Simulation summary

Ta3Ru5B2 in P4/mbm was studied in DFT (r2SCAN), where its hull distance equals 0.0 meV atom⁻¹, its E_coh per atom equals 7.36 eV per atom, its electronic density of states at the Fermi level N(EF) equals 0.12 per eV per atom, its unrenormalized Sommerfeld coefficient γ0 equals 2.9 mJ/(mol K²), its calculated density equals 13.44 g/cc and its formation energy with SOC equals -0.585 eV per atom.
Within DFT (r2SCAN), Ag5Au6Ga in Cmmm, orthorhombic is found to have a hull distance of 27 meV atom⁻¹, an E_coh per atom of 3.22 eV per atom, an electronic density of states at the Fermi level N(EF) of 0.30 per eV per atom, an unrenormalized Sommerfeld coefficient γ0 of 8.4 mJ/(mol K²), a calculated density of 14.36 g/cc and a formation energy with SOC of -0.073 eV per atom.
Cs2Lu2Sb2S in I4/mmm, tetragonal was studied in r2SCAN+rVV10, where its hull distance equals 9 meV atom⁻¹, its E_coh per atom equals 4.06 eV per atom, its electronic density of states at the Fermi level N(EF) equals 0.22 per eV per atom, its unrenormalized Sommerfeld coefficient γ0 equals 3.64 mJ/(mol K²), its calculated density equals 5.91 g/cc and its formation energy with SOC equals -1.289 eV per atom.
Within DFT (r2SCAN), CaScMg in P4/nmm, tetragonal is found to have a hull distance of 49 meV atom⁻¹, an E_coh per atom of 2.62 eV per atom, an electronic density of states at the Fermi level N(EF) of 0.59 per eV per atom, an unrenormalized Sommerfeld coefficient γ0 of 4.20 mJ/(mol K²) and a calculated density of 2.06 g/cc.
SrLaPt8B2 in P6/mmm, hexagonal was studied in DFT (r2SCAN), where its hull distance equals 0.0 meV atom⁻¹, its E_coh per atom equals 6.12 eV per atom, its electronic density of states at the Fermi level N(EF) equals 0.28 per eV per atom, its unrenormalized Sommerfeld coefficient γ0 equals 7.9 mJ/(mol K²), its calculated density equals 15.03 g/cc and its formation energy with SOC equals -0.788 eV per atom.
Within DFT (r2SCAN), Cu3Ag in P21/m is found to have a hull distance of 93 meV atom⁻¹, an E_coh per atom of 3.54 eV per atom, an electronic density of states at the Fermi level N(EF) of 0.28 per eV per atom, an unrenormalized Sommerfeld coefficient γ0 of 2.68 mJ/(mol K²) and a calculated density of 9.56 g/cc.
Mg3Cu2Zn9 in Immm, orthorhombic was studied in DFT (r2SCAN), where its hull distance equals 74 meV atom⁻¹, its E_coh per atom equals 1.95 eV per atom, its electronic density of states at the Fermi level N(EF) equals 0.25 per eV per atom, its unrenormalized Sommerfeld coefficient γ0 equals 8.3 mJ/(mol K²) and its calculated density equals 6.11 g/cc.
Within DFT (r2SCAN), Sn in I4_1/amd, tetragonal is found to have a hull distance of 227 meV atom⁻¹, an E_coh per atom of 3.03 eV per atom, an electronic density of states at the Fermi level N(EF) of 0.57 per eV per atom, an unrenormalized Sommerfeld coefficient γ0 of 1.34 mJ/(mol K²), a calculated density of 6.95 g/cc and a formation energy with SOC of 0.230 eV per atom. Experiment gives Sn (diamond structure, Fd-3m) a cohesive energy of 303 kJ/mol. Experiment gives Sn (grey, Fd-3m) a formation enthalpy of -2.1 kJ/mol (relative to white Sn). Experiment gives Sn (phase not stated) a density of 7.3 g/cm³ (293 K, higher of two allotrope values). Experiment gives Sn (β (white), I41/amd) a Sommerfeld coefficient of 1.78 mJ/(mol K²).
YCuZnAl2 in I4mm was studied in DFT (r2SCAN), where its hull distance equals 0.0 meV atom⁻¹, its E_coh per atom equals 3.82 eV per atom, its electronic density of states at the Fermi level N(EF) equals 0.34 per eV per atom, its unrenormalized Sommerfeld coefficient γ0 equals 3.95 mJ/(mol K²) and its calculated density equals 5.13 g/cc.
Within DFT (r2SCAN), Mn4ZnGaC2 in P-6m2, hexagonal is found to have a hull distance of 15 meV atom⁻¹, an E_coh per atom of 4.19 eV per atom, an electronic density of states at the Fermi level N(EF) of 0.28 per eV per atom, an unrenormalized Sommerfeld coefficient γ0 of 5.20 mJ/(mol K²) and a calculated density of 6.89 g/cc.
Y4TeS3 in P63/mmc was studied in DFT (r2SCAN), where its hull distance equals 9 meV atom⁻¹, its E_coh per atom equals 5.55 eV per atom, its electronic density of states at the Fermi level N(EF) equals 0.33 per eV per atom, its unrenormalized Sommerfeld coefficient γ0 equals 6.32 mJ/(mol K²), its calculated density equals 5.23 g/cc and its formation energy with SOC equals -2.093 eV per atom.
CuPtPSe2 in Cmc21 was studied in DFT (r2SCAN), where its hull distance equals 20 meV atom⁻¹, its E_coh per atom equals 4.04 eV per atom, its electronic density of states at the Fermi level N(EF) equals 0.08 per eV per atom, its unrenormalized Sommerfeld coefficient γ0 equals 0.90 mJ/(mol K²), its calculated density equals 8.03 g/cc and its formation energy with SOC equals -0.432 eV per atom.
Sc4Pt3Sn in R-3m, rhombohedral was studied in DFT (r2SCAN), where its hull distance equals 68 meV atom⁻¹, its E_coh per atom equals 5.67 eV per atom, its electronic density of states at the Fermi level N(EF) equals 0.58 per eV per atom, its unrenormalized Sommerfeld coefficient γ0 equals 10.88 mJ/(mol K²), its calculated density equals 9.75 g/cc and its formation energy with SOC equals -1.091 eV per atom.
ScRh2Ge in Cmcm, orthorhombic was studied in DFT (r2SCAN), where its hull distance equals 58 meV atom⁻¹, its E_coh per atom equals 5.57 eV per atom, its electronic density of states at the Fermi level N(EF) equals 0.45 per eV per atom, its unrenormalized Sommerfeld coefficient γ0 equals 4.24 mJ/(mol K²) and its calculated density equals 8.66 g/cc.
CoPd5Pt6 in Immm, orthorhombic was studied in DFT (r2SCAN), where its hull distance equals 9 meV atom⁻¹, its E_coh per atom equals 5.01 eV per atom, its electronic density of states at the Fermi level N(EF) equals 1.15 per eV per atom, its unrenormalized Sommerfeld coefficient γ0 equals 32.5 mJ/(mol K²), its calculated density equals 16.41 g/cc and its formation energy with SOC equals -0.062 eV per atom.
Sr12RhBi6 in R-3, rhombohedral was studied in r2SCAN+rVV10, where its hull distance equals 107 meV atom⁻¹, its E_coh per atom equals 3.18 eV per atom, its electronic density of states at the Fermi level N(EF) equals 0.23 per eV per atom, its unrenormalized Sommerfeld coefficient γ0 equals 10.1 mJ/(mol K²), its calculated density equals 4.94 g/cc and its formation energy with SOC equals -0.830 eV per atom.